cubic CaIrF6 (Fm-3m) by r²SCAN → site moments (Ir) 0.51 μB
Li2LaNpF8 (I-4) by r2SCAN+U → site moments (Np) 3.50 μB
Hf4Cr2In5 (P2/m) by r²SCAN → site moments (Cr) 2.68 μB
tetragonal Sc2NbMn5B2 (P4/mbm) by r²SCAN → site moments (Sc) -0.34 μB, site moments (Nb) -0.93 μB, site moments (B) -0.25 μB
Ca2Mg2Ni15 (R-3m) by r²SCAN → site moments (Ca) -0.05 μB
rhombohedral Sc3CoNi8 (R3m) by r²SCAN → site moments (Co) 1.87 μB
tetragonal Co14IrPt (P4/mmm) by r²SCAN → site moments (Ir) 0.76 μB, site moments (Pt) 0.39 μB
tetragonal Ti2MnPd9 (P4/mmm) by r²SCAN → site moments (Ti) -0.06 μB, site moments (Mn) 4.22 μB